Calculated properties

TiVIn2 (P4/mmm) by DFT-r2SCAN => unscreened plasma energy of free electrons 3.08 eV, least unscreened plasma energy over polarisations 2.71 eV, lowest plasmon 13.28 eV, sunlight absorbed by an opaque piece 49 %, daylight through a 10 nm film 22 %, width of hyperbolic range 0.00 eV
PtAgCu (I4mm) by DFT-r2SCAN => resistivity from phonons at 300 K (in the basal plane) 3.141 μΩ cm, resistivity from phonons at 300 K (along c) 4.116 μΩ cm, electron-phonon coupling constant λ 0.167, electrons' mean free path at 300 K 27.82 nm
NiW deposited on amorphous SiO2 by r2SCAN with HSE06 band edges (remark: a learned potential made the glass; doubtful) => hole barrier 4.937 eV
LaPdZn3 (Cmcm) by DFT-r2SCAN => states at the Fermi level 0.25 per eV per atom
Al5Ga3N4As4 (Cm) by DFT-PBEsol => lowest optical phonon at the zone centre (negative if imaginary) 35.16 cm⁻¹
SrLaPd4Si4 (P4/mmm) by DFT-r2SCAN => shear modulus 53.4 GPa, Young's modulus 138 GPa, Poisson ratio 0.30, density 6.90 g/cm³, hydrostatic bulk modulus 114 GPa, universal anisotropy index 0.22
BaCaZr2O6 (P4/mmm) by DFT-r2SCAN => mean Bader charge (Ba) 1.57 e, mean Bader charge (Ca) 1.67 e, mean Bader charge (Zr) 2.65 e, mean Bader charge (O) -1.42 e
Ti3Ni4As4 (I-42m) by DFT-r2SCAN => bulk modulus 144 GPa
NbO(AsO4) (P4/n), H_i by DD-RSH-CAM => transition level above valence band (+1/0) 4.47 eV, transition level below conduction band (+1/0) 1.86 eV, transition level above valence band (0/-1) 5.76 eV, transition level below conduction band (0/-1) 0.57 eV
Ti4VIn3 (P4/mmm) by DFT-r2SCAN => field gradient Vzz (V) 6.66 ×10²¹ V/m², field gradient's asymmetry (V) 0.07, quadrupole coupling size (V) 8.37 MHz, highest NQR line (V) 1.79 MHz
Be3In2O4 (Cmm2) by DFT-r2SCAN => volume 11.6 Å³ per atom
Hf5Fe3 (P4/mmm) by DFT-r2SCAN => states at Fermi level with spin-orbit coupling 0.64 per eV per atom, cohesive energy with spin-orbit coupling 5.55 eV/atom
Li2UF6 (P-31m) by r2SCAN+U => nearest neighbours (Li–F) 2.00 Å, nearest neighbours (U–F) 2.20 Å
CaFe2P2 (I4/mmm) by DFT-r2SCAN => log moment slope with log volume 1.45, hydrostatic bulk modulus 50.7 GPa
NiGa2S4 (C2), at 600 K by DFT-r2SCAN => median free path (heat carriers) 15 nm, median speed (heat carriers) 2.8 km/s, median lifetime (heat carriers) 5.2 ps
MgBeGeSiAs4 (I-4) by WC => calculated band gap 0.78 eV